Compound & Space group & Case & Method & Remark & Result \\
\hline
AgCr4InSe8 & F-43m, #216 & at 300 K & r²SCAN & - & 50% quantile of the κL-weighted phonon frequency distribution for a 100 nm grain size 48 cm^-1; 90% quantile of the κL-weighted phonon frequency distribution for a 100 nm grain size 120 cm^-1 \\
RuZn3 & I4/mmm, #139 & - & r²SCAN & - & L* (CIELAB colour) 74; CIELAB red-green coordinate a* -1; CIELAB yellow-blue coordinate b* -2; chroma in the CIE L*a*b* colour space 2 \\
Co2GaMo & P4/mmm, #123 & - & r²SCAN & The state that began with all its spins parallel has lost its moments, and lies 87 meV per spin above this order in r2SCAN, which is far less than parallel spins do in the model. So its spins don't follow the model, and none of these values can be relied on & Néel point 394 K; magnetic ordering temperature in the mean-field approximation 619 K; Weiss temperature θW -898 K; magnon band width 334 meV; maximum magnon velocity 83 km s⁻¹ \\
Cu2MnSbS4 & I-42m & - & GGA-PBEsol & - & bulk modulus B 73 GPa \\
CGeSnY4 & Cmcm, #63 & - & r²SCAN & - & L* (CIELAB colour) 74; CIELAB red-green coordinate a* -2; CIELAB yellow-blue coordinate b* 8; chroma in the CIE L*a*b* colour space 8 \\
Sr(VO)2(PO4)2 & Fdd2 & - & r²SCAN+U and HSE06 & - & elastic constant C44 60.6 GPa; elastic constant C55 98.4 GPa; elastic constant C66 68.7 GPa \\
GeO6Pd2 & C2/m, #12 & - & r²SCAN+rVV10 & - & per-axis rms displacement of Pd atoms from equilibrium at 298 K 0.066 Å; per-axis rms displacement of Ge atoms from equilibrium at 298 K 0.073 Å; per-axis rms displacement of O atoms from equilibrium at 298 K 0.078 Å \\
monoclinic FeO4P & - & - & r²SCAN+U & - & cV(298 K) 0.650 J/(g K) \\